First-principles data

With r²SCAN+rVV10, we obtain for BiCoYLa2 (P4/mmm, tetragonal) a bandgap calculated with spin–orbit coupling (SOC) of 0.00 eV.
Calculations on Ta$_{5}$Cr$_{4}$Ru (#123) with DFT (r2SCAN) yield a bandgap calculated with spin–orbit coupling (SOC) of 0.00 eV.
Calculations on Pd5AuBi (P4/mmm) with DFT (r2SCAN) yield a bandgap calculated with spin–orbit coupling (SOC) of 0.00 eV.
Calculations on a random alloy of Pb0.756Sr0.244Se (Fm-3m) with hybrid DFT (HSE06) yield a bandgap calculated with spin–orbit coupling (SOC) of 1.13 eV and a calculated band-gap bowing of 3.19 eV.
With r²SCAN+rVV10, we obtain for RbPu$_{2}$S$_{6}$ (#71) a bandgap calculated with spin–orbit coupling (SOC) of 0.00 eV.
With DFT (r2SCAN), we obtain for BiFeIrO$_{6}$ (#163) a bandgap calculated with spin–orbit coupling (SOC) of 0.00 eV.
Calculations on a random alloy of Mg$_{x}$Zn$_{1-x}$Te (x = 0.756) (#216) with hybrid DFT (HSE06) yield a bandgap calculated with spin–orbit coupling (SOC) of 2.71 eV and a calculated band-gap bowing of 0.61 eV.
With r²SCAN+rVV10, we obtain for Fr2CuAmCl6 (Fm-3m) a bandgap calculated with spin–orbit coupling (SOC) of 0.00 eV.
Calculations on Ba$_{2}$Au$_{3}$SnGe$_{4}$ (#115) with DFT (r2SCAN) yield a bandgap calculated with spin–orbit coupling (SOC) of 0.00 eV.
Calculations on a random alloy of (Ga$_{x}$Al$_{1-x}$)$_{2}$O$_{3}$ (x = 0.375) (#12) with hybrid DFT (HSE06) yield a bandgap calculated with spin–orbit coupling (SOC) of 5.44 eV, a calculated direct band gap of 5.65 eV and a calculated band-gap bowing of 1.00 eV.
With r²SCAN+rVV10, we obtain for AgAl$_{2}$Te$_{4}$ (#111) a bandgap calculated with spin–orbit coupling (SOC) of 0.00 eV.
Calculations on Zr$_{5}$TaSi$_{4}$ (#83) with DFT (r2SCAN) yield a bandgap calculated with spin–orbit coupling (SOC) of 0.00 eV.